Calculated properties

With r²SCAN, we obtain for Sc₂CuGa₃ [#25] an electronic density of states at the Fermi level N(E_F) of 0.58 per eV per atom. With r2SCAN+rVV10, we obtain for In₂SnBi₃ [#11] an electronic density of states at the Fermi level N(E_F) of 0.48 per eV per atom. Calculations on K₁₄Cd₉Tl₂₁ [#189] with r²SCAN yield an electronic density of states at the Fermi level N(E_F) of 0.17 per eV per atom. Calculations on WPd₂Pt [#99] with r²SCAN yield an electronic density of states at the Fermi level N(E_F) of 0.79 per eV per atom. With r²SCAN, we obtain for La₂IrZn₃Ge₄ [#115] an electronic density of states at the Fermi level N(E_F) of 0.45 per eV per atom. Calculations on ZrCoSn [#62] with r²SCAN yield an electronic density of states at the Fermi level N(E_F) of 0.54 per eV per atom. With r²SCAN, we obtain for Ba₃IrZn₂ [#62] an electronic density of states at the Fermi level N(E_F) of 0.77 per eV per atom. With r²SCAN, we obtain for CaRhZn₁₁ [#12] an electronic density of states at the Fermi level N(E_F) of 0.39 per eV per atom. With r²SCAN, we obtain for La₄Mg₃Ga [#123] an electronic density of states at the Fermi level N(E_F) of 1.00 per eV per atom. With r²SCAN, we obtain for La4Pt5Au2 [P2/m] an electronic density of states at the Fermi level N(E_F) of 0.42 per eV per atom. Calculations on Dy₃Ni₁₃B₂ [#191] with r²SCAN yield an electronic density of states at the Fermi level N(E_F) of 0.51 per eV per atom. Calculations on Ba₅SrSb₄ [#12] with r2SCAN+rVV10 yield an electronic density of states at the Fermi level N(E_F) of 0.044 per eV per atom. With r²SCAN, we obtain for Ca₂MgPtO₆ [#12] an electronic density of states at the Fermi level N(E_F) of 0.33 per eV per atom. With r2SCAN+rVV10, we obtain for LaSbOSe₂ [#129] an electronic density of states at the Fermi level N(E_F) of 0.005 per eV per atom. With r²SCAN, we obtain for Sr₃Mg₄Sn₄ [#71] an electronic density of states at the Fermi level N(E_F) of 0.13 per eV per atom. With r²SCAN, we obtain for La₃RuPt₂Sn₃ [#189] an electronic density of states at the Fermi level N(E_F) of 0.59 per eV per atom. Calculations on RhPd2In6 [P-3m1] with r²SCAN yield an electronic density of states at the Fermi level N(E_F) of 0.42 per eV per atom. Calculations on Co2PtSi2 [P4/mbm] with r²SCAN yield an electronic density of states at the Fermi level N(E_F) of 0.43 per eV per atom. With r²SCAN, we obtain for HfRhZnAl [#216] an electronic density of states at the Fermi level N(E_F) of 0.33 per eV per atom. With r²SCAN, we obtain for Ca₂Ag₅Zn₅ [#47] an electronic density of states at the Fermi level N(E_F) of 0.42 per eV per atom. Calculations on YHfPd₆ [#123] with r²SCAN yield an electronic density of states at the Fermi level N(E_F) of 0.20 per eV per atom. Calculations on Pd₅Au [#12] with r²SCAN yield an electronic density of states at the Fermi level N(E_F) of 1.21 per eV per atom. Calculations on Zr₃TaNi₂ [#42] with r²SCAN yield an electronic density of states at the Fermi level N(E_F) of 0.81 per eV per atom. Calculations on LaRh₂SnP [#129] with r²SCAN yield an electronic density of states at the Fermi level N(E_F) of 0.55 per eV per atom. With r2SCAN+rVV10, we obtain for Ba₅Se₄Br [#71] an electronic density of states at the Fermi level N(E_F) of 0.26 per eV per atom. Calculations on Sn₂BiAs [#166] with r2SCAN+rVV10 yield an electronic density of states at the Fermi level N(E_F) of 0.45 per eV per atom. With r²SCAN, we obtain for Ba₁₆Rh₃Au₅ [#8] an electronic density of states at the Fermi level N(E_F) of 0.63 per eV per atom. With r2SCAN+rVV10, we obtain for SrLa₂MgN [#123] an electronic density of states at the Fermi level N(E_F) of 1.03 per eV per atom. Calculations on La₂MgPd₄Zn₃ [#115] with r²SCAN yield an electronic density of states at the Fermi level N(E_F) of 0.45 per eV per atom. With r²SCAN, we obtain for Ba₆Co₂ON₆ [#148] an electronic density of states at the Fermi level N(E_F) of 0.30 per eV per atom. With r²SCAN, we obtain for TiRu₇O₁₆ [#71] an electronic density of states at the Fermi level N(E_F) of 0.31 per eV per atom. With r²SCAN, we obtain for CaFe₃Si₂ [#194] an electronic density of states at the Fermi level N(E_F) of 0.46 per eV per atom.